Calculated properties

At the r2SCAN level, CdLaSbO in P4/nmm, No. 129 shows a root mean square atomic displacement (La, ∥ c, 298 K) of 0.096 Å, a u_rms,⊥c(La, 298 K) of 0.085 Å, a root mean square atomic displacement (Cd, ∥ c, 298 K) of 0.141 Å, a u_rms,⊥c(Cd, 298 K) of 0.108 Å, a root mean square atomic displacement (Sb, ∥ c, 298 K) of 0.103 Å and a u_rms,⊥c(Sb, 298 K) of 0.107 Å. At the r2SCAN level, Y₆C₃Te in P2₁/m, No. 11 shows a 46 component of the elastic stiffness tensor in Voigt notation of 0.5 GPa. According to r2SCAN+rVV10 with HSE06 band edges, fluorine replacing selenium (F_Se) in Mg₄TeSe₃ in R3m, No. 160 (site 3a at 0 0 0.81) has an unpaired-electron count n_unp at a net charge of +1 of 0.00, an unpaired-electron count n_unp at a net charge of 0 of 1 and an unpaired-electron count n_unp at a net charge of -1 of 0.00. At the r2SCAN level, BiY₃O₃ in C2/m, No. 12 shows a specific isochoric heat capacity cv at T = 298 K of 0.290 kJ/(kg K). At the r2SCAN level, HgNa₂SiSeTe₃ in Cm, No. 8 shows an average volume per atom of 31 Å^3/atom. At the HSE06 level, Sr2RhO4 in I4/mmm shows a largest sphere-integrated Rh moment magnitude of 0.53 μB and a largest sphere-integrated O moment magnitude of 0.17 μB. According to r2SCAN, Mn2Co5SiB2 in P4/mbm has an ωp of 2.51 eV, a r.m.s. Fermi speed of 2.43 ×10⁵ m/s, a λ × ρ0 of 20.5 ×10⁻¹⁶ Ω m², a minimum plasma energy ħω_p of 2.11 eV, a maximum plasma frequency of 3.16 eV and a ρ0λ along the best axis of 13.2 ×10⁻¹⁶ Ω m². According to r2SCAN+rVV10, URb₂As₂S₆ in C2/m, No. 12 has a nearest-neighbour As–S distance of 2.24 Å, a nearest-neighbour U–S distance of 2.40 Å and a nearest-neighbour Rb–S distance of 3.32 Å. According to r2SCAN, Ca₅Si₄ in C2/m, No. 12 has a formation enthalpy of -0.6 eV atom⁻¹. According to r2SCAN, Au₃Rh₃Sc₂ in Pmmm, No. 47 has a shear modulus of 72.8 GPa, a Young's modulus of 192 GPa, a Poisson's ratio of 0.32, a ρ_calc of 12.8 g/cm³, a modulus of hydrostatic compression of 173 GPa and a universal elastic anisotropy (AU) of 0.43. According to r2SCAN + spin-orbit coupling, CoLaN in P4₂/mmc, No. 131 has a cobalt orbital moment m_orb for S ∥ c of 0.059 μB, a nitrogen orbital moment m_orb for S ∥ c of 0.002 μB, an orbital magnetic moment of cobalt with spins along the a axis of 0.066 μB and an orbital magnetic moment of nitrogen with spins along the a axis of 0.000 μB. According to r2SCAN+rVV10, Ra(OH)₂·H₂O in Pmc2₁, No. 26 has a zz component of the Ra electric-field-gradient tensor in its principal axis system of 24.9 ×10²¹ V/m² and an EFG asymmetry (Ra) of 0.50.